Calculated properties

Compound, Space group, System, Functional, Remark, Result
Zn2Si2As3P, "C2, no. 5", electron carriers, HSE06 with spin–orbit coupling, -, largest ratio of power factor to scattering time at 600 K with a thermopower of at least 100 μV/K in magnitude 29 ×10¹⁰ W/(m K² s)
α-PbO2-type SnO2, -, electron carriers, r2SCAN with spin–orbit coupling, -, maximum S²σ/τ at 300 K 1.9 ×10¹⁰ W/(m K² s); maximum S²σ/τ at 600 K 5.2 ×10¹⁰ W/(m K² s); maximum S²σ/τ at 900 K 9.4 ×10¹⁰ W/(m K² s)
Sr2SnBiP, "P21/m, no. 11", electron carriers, r2SCAN with spin–orbit coupling, "The undoped crystal's own electrons and holes change the coefficient by 10 μV/K or more up to 10¹⁸ per cm³ at 600 K and up to 10¹⁹ at 900 K, and the second set's often at heavier doping and lower temperature too. Those values hang on the gap, and on giving electrons and holes the same relaxation time. r2SCAN usually makes a gap too narrow. HSE06 gives these bands a gap of 0.40 eV", maximum S²σ/τ at 300 K 8.3 ×10¹⁰ W/(m K² s); maximum S²σ/τ at 900 K 29 ×10¹⁰ W/(m K² s)
Ba2Mg2As2O, C2/m, electrons, HSE06 with spin–orbit coupling, -, maximum S²σ/τ at 300 K 3.0 ×10¹⁰ W/(m K² s); maximum S²σ/τ at 600 K 10 ×10¹⁰ W/(m K² s); maximum S²σ/τ at 900 K 23 ×10¹⁰ W/(m K² s)
M'-TbTaO4, -, holes, HSE06, -, maximum S²σ/τ at 300 K 7.0 ×10¹⁰ W/(m K² s); maximum S²σ/τ at 600 K 22 ×10¹⁰ W/(m K² s); maximum S²σ/τ at 900 K 36 ×10¹⁰ W/(m K² s)
CaIrIn4, Pmma, holes, HSE06 with spin–orbit coupling, -, maximum S²σ/τ at 300 K 0.023 ×10¹⁰ W/(m K² s); maximum S²σ/τ at 600 K 0.069 ×10¹⁰ W/(m K² s); maximum S²σ/τ at 900 K 0.16 ×10¹⁰ W/(m K² s)
La2O2Te, I4/mmm, holes, r2SCAN with spin–orbit coupling, -, maximum S²σ/τ at 300 K 30 ×10¹⁰ W/(m K² s); maximum S²σ/τ at 600 K 71 ×10¹⁰ W/(m K² s); maximum S²σ/τ at 900 K 100 ×10¹⁰ W/(m K² s)
CaHfS3, Pnma, holes, HSE06 with spin–orbit coupling, -, maximum S²σ/τ at 300 K 7.6 ×10¹⁰ W/(m K² s); maximum S²σ/τ at 600 K 21 ×10¹⁰ W/(m K² s); maximum S²σ/τ at 900 K 34 ×10¹⁰ W/(m K² s)
InSnF3, "Cm, no. 8", electron carriers, r2SCAN with spin–orbit coupling, -, maximum S²σ/τ at 300 K 20 ×10¹⁰ W/(m K² s); maximum S²σ/τ at 600 K 51 ×10¹⁰ W/(m K² s); maximum S²σ/τ at 900 K 80 ×10¹⁰ W/(m K² s)
AgVTeO6, P-31c, holes, HSE06 with spin–orbit coupling, -, maximum S²σ/τ at 300 K 14 ×10¹⁰ W/(m K² s); maximum S²σ/τ at 600 K 26 ×10¹⁰ W/(m K² s); maximum S²σ/τ at 900 K 31 ×10¹⁰ W/(m K² s)
Cd2SeS, P3m1, electrons, HSE06 with spin–orbit coupling, -, maximum S²σ/τ at 300 K 1.5 ×10¹⁰ W/(m K² s); maximum S²σ/τ at 600 K 4.2 ×10¹⁰ W/(m K² s); maximum S²σ/τ at 900 K 7.5 ×10¹⁰ W/(m K² s)
Ag2Hf(BO3)2, "C2/m, no. 12", electron carriers, r2SCAN with spin–orbit coupling, -, maximum S²σ/τ at 300 K 2.8 ×10¹⁰ W/(m K² s); maximum S²σ/τ at 600 K 7.7 ×10¹⁰ W/(m K² s); maximum S²σ/τ at 900 K 14 ×10¹⁰ W/(m K² s)
AgMgVO4, Pnma, electrons, HSE06 with spin–orbit coupling, -, maximum S²σ/τ at 600 K 12 ×10¹⁰ W/(m K² s); maximum S²σ/τ at 900 K 15 ×10¹⁰ W/(m K² s)
Rh2O3(II)-type Al2O3, -, holes, HSE06 with spin–orbit coupling, -, maximum S²σ/τ at 300 K 8.9 ×10¹⁰ W/(m K² s); maximum S²σ/τ at 600 K 25 ×10¹⁰ W/(m K² s); maximum S²σ/τ at 900 K 33 ×10¹⁰ W/(m K² s)
BaZnAsF, "P4/nmm, no. 129", electron carriers, r2SCAN with spin–orbit coupling, "The undoped crystal's own electrons and holes change the coefficient by 10 μV/K or more up to 10¹⁸ per cm³ at 600 K and up to 10¹⁹ at 900 K, and the second set's often at heavier doping and lower temperature too. Those values hang on the gap, and on giving electrons and holes the same relaxation time. r2SCAN usually makes a gap too narrow. HSE06 gives these bands a gap of 0.91 eV", maximum S²σ/τ at 300 K 4.8 ×10¹⁰ W/(m K² s); maximum S²σ/τ at 600 K 11 ×10¹⁰ W/(m K² s); maximum S²σ/τ at 900 K 16 ×10¹⁰ W/(m K² s)
In2Se2S, "I41md, no. 109", holes, r2SCAN with spin–orbit coupling, -, maximum S²σ/τ at 300 K 15 ×10¹⁰ W/(m K² s); maximum S²σ/τ at 600 K 37 ×10¹⁰ W/(m K² s); maximum S²σ/τ at 900 K 48 ×10¹⁰ W/(m K² s)
AgCuTiTe3, C2/m, electrons, HSE06 with spin–orbit coupling, -, maximum S²σ/τ at 300 K 8.7 ×10¹⁰ W/(m K² s); maximum S²σ/τ at 600 K 17 ×10¹⁰ W/(m K² s); maximum S²σ/τ at 900 K 22 ×10¹⁰ W/(m K² s)
ZnGa2S4, "P-42m, no. 111", electron carriers, r2SCAN with spin–orbit coupling, -, largest ratio of power factor to scattering time at 300 K with a thermopower of at least 100 μV/K in magnitude 1.9 ×10¹⁰ W/(m K² s); largest ratio of power factor to scattering time at 600 K with a thermopower of at least 100 μV/K in magnitude 12 ×10¹⁰ W/(m K² s); largest ratio of power factor to scattering time at 900 K with a thermopower of at least 100 μV/K in magnitude 34 ×10¹⁰ W/(m K² s)
BaBi2O4, "R-3m, no. 166", electron carriers, HSE06 with spin–orbit coupling, -, maximum S²σ/τ at 300 K 17 ×10¹⁰ W/(m K² s); maximum S²σ/τ at 600 K 29 ×10¹⁰ W/(m K² s); maximum S²σ/τ at 900 K 33 ×10¹⁰ W/(m K² s)
double perovskite Sr2CoNbO6, "Fm-3m, no. 225", holes, r2SCAN+U with spin–orbit coupling, -, maximum S²σ/τ at 300 K 33 ×10¹⁰ W/(m K² s); maximum S²σ/τ at 600 K 62 ×10¹⁰ W/(m K² s); maximum S²σ/τ at 900 K 73 ×10¹⁰ W/(m K² s)
Ti2Sn3O10, "Cmm2, no. 35", holes, HSE06 with spin–orbit coupling, -, maximum S²σ/τ at 300 K 3.6 ×10¹⁰ W/(m K² s); maximum S²σ/τ at 600 K 8.0 ×10¹⁰ W/(m K² s); maximum S²σ/τ at 900 K 14 ×10¹⁰ W/(m K² s)
SmOBr, "P4/nmm, no. 129", holes, HSE06, -, maximum S²σ/τ at 300 K 20 ×10¹⁰ W/(m K² s); maximum S²σ/τ at 600 K 44 ×10¹⁰ W/(m K² s); maximum S²σ/τ at 900 K 63 ×10¹⁰ W/(m K² s)
Bi2SeS2, "R-3m, no. 166", electron carriers, HSE06 with spin–orbit coupling, -, maximum S²σ/τ at 300 K 2.9 ×10¹⁰ W/(m K² s); maximum S²σ/τ at 600 K 8.0 ×10¹⁰ W/(m K² s); maximum S²σ/τ at 900 K 13 ×10¹⁰ W/(m K² s)
CuInTeS, I212121, holes, HSE06 with spin–orbit coupling, -, maximum S²σ/τ at 300 K 8.5 ×10¹⁰ W/(m K² s); maximum S²σ/τ at 600 K 31 ×10¹⁰ W/(m K² s); maximum S²σ/τ at 900 K 55 ×10¹⁰ W/(m K² s)